r²SCAN+D3(BJ) gives Ti2NbTe6 (C2/m) a formation energy of -0.70 eV/atom.